DFT results

PbSn2Cl6 (P2_12_12_1) by r2SCAN+rVV10 → magnetic moment 0.00 μB/formula unit
rock salt niobium monocarbide (Fm-3m) by r2SCAN+rVV10 → magnetic moment 0.00 μB per formula unit
Fe7Al12 (P-1) by PBEsol → net magnetic moment per f.u. 0.00 μ_B
D022 VPt3 (I4/mmm) by optB88-vdW (remark: other calculations of this phase find no net moment) → total magnetic moment per formula unit 0.62 μB
Y2IrO6 (P2_12_12_1) by r2SCAN → magnetic moment per formula unit 0.00 μB
Ta2V3Ga (R-3m) by r2SCAN → total spin moment 0.00 μB/formula unit
Zr4PdZn (Cmmm) by PBE → total magnetic moment 0.00 μB per formula unit
MnFe2Ga (Immm) by HSE06 → magnetic moment 8.59 μB/formula unit
ZrRe2Pd9 (P4/mmm) by r2SCAN (remark: another spin order may be lower) → net magnetic moment per f.u. 6.32 μ_B
Sm4Mg13Ni4Cd3 (Cmmm) by r2SCAN (remark: 4f moments left out) → magnetic moment per formula unit 0.00 μB
thulium sesquisulfide (Tm2S3) (P6_3/mcm) by r2SCANh (remark: 4f moments left out) → total magnetic moment 0.00 μB per formula unit
Co2PdBi (Pmc2_1) by r2SCAN+rVV10 (remark: the magnetic order is undecided) → magnetic moment 3.6 μB per formula unit
Mo3Fe3C (Fd-3m) by r2SCAN → magnetic moment per formula unit 7.58 μB
Rh8Hg2Cd3Sn3 (Pm-3m) by r2SCAN → total magnetic moment 0.00 μB/formula unit
pilsenite (Bi4Te3) (R-3m) by r2SCAN+rVV10 → total magnetic moment 0.00 μB/formula unit
TiNb2C2 (Fddd) by r2SCAN → net moment per formula unit 0.00 μB
Cs3Sc8Th3Se16 (R-3m) by PBEsol → magnetic moment 0.00 μB per formula unit
Zr4Nb3VC4N4 (P4mm) by r2SCAN → net moment 0.00 μB/formula unit
ScIrMo3O12 (R-3) by r2SCAN+U → net magnetic moment 0.00 μB/formula unit
Hg3TeI4 (P1) by r2SCAN → total spin moment 0.00 μB/formula unit
MnCoGe (P63/mmc) by AM05 → magnetic moment 2.78 μB per formula unit
CrIr5 (Cmmm) by PBEsol → total spin moment per formula unit 0.78 μB
Mn4Co5Ni (P4/mmm) by r2SCAN (remark: another spin order may be lower) → magnetic moment 20.12 μB/formula unit
Ba2PtPb (Cmcm) by PBE → total spin moment 0.00 μB per formula unit